DFT results

Crystal & Symmetry & Theory & Remark & Bulk modulus [GPa] \\
\hline
La2Sb & P4/nmm & r2SCAN+rVV10 & - & 54 \\
La6RhBi3Se2 & C2/m & r2SCAN & - & 56 \\
Zr5TaRu4 & No. 123 & r2SCAN & - & 178 \\
Sc3O2Se2 & No. 12 & r2SCAN & - & 97 \\
Pd3InSb2 & Cmcm & r2SCAN & - & 115 \\
Ca5Cu2 & No. 15 & r2SCAN & - & 27 \\
Al6MoO12 & No. 148 & r2SCAN & - & 239 \\
Mn2Ni3IrGa2 & No. 115 & r2SCAN & - & 178 \\
Fe6Ti4O15 & No. 2 & r2SCAN+U & - & 186 \\
TiCo6Ga5 & No. 65 & r2SCAN & - & 179 \\
Sr2IrCuGa4 & No. 38 & r2SCAN & - & 62 \\
Pt2CuSn4 & R-3m & r2SCAN & - & 105 \\
Zr3Pd3Zn2Al & Amm2 & r2SCAN & - & 142 \\
NbMnFe4 & No. 216 & r2SCAN & - & 161 \\
BaAg2GaSe4 & I222 & r2SCAN+rVV10 & - & 49 \\
Sr3Cr2O8 & No. 166 & r2SCAN & - & 90 \\
Ba2Mg2PbGe & No. 74 & PET-OMAD-S (machine-learned potential) & - & 29 \\
Co4NiAg & No. 38 & EAM (force field) & - & 151 \\
UPt2Al3 & P6/mmm & PBEsol & not the ground state & 151 \\
W2Si & No. 140 & r2SCAN & - & 299 \\
CdAl2SiO6 & R3 & MACE-MPA-0 (machine-learned potential) & - & 191 \\
Li6FeH8 & No. 225 & r2SCAN & - & 42 \\
Li2GaRhTi2O8 & No. 19 & r2SCAN+U & - & 139 \\
GdB2C2 & No. 127 & r2SCAN & - & 180 \\